DFT results

Q: What does our DFT code (PBE) give for the Pd$_{3}$Zn/Ir(111) slab strained by +0.5% and held at 240 °C?
A: The d-band centre is -2.32 eV, the lowest exchange energy with the second layer is 0.54 eV, the C-O stretch of atop CO is 2055 cm⁻¹ and the CO coverage is 0.50 ML.

Task: estimate the VASP (RPBE) result for Pt3Ag/Ir(111) at +2% strain, 110 °C.
Answer: d-band centre -2.21 eV, lowest exchange energy with the second layer 0.88 eV, M-CO stretch of atop CO 477 cm⁻¹, desorption temperature 344 K and CO coverage 0.25 ML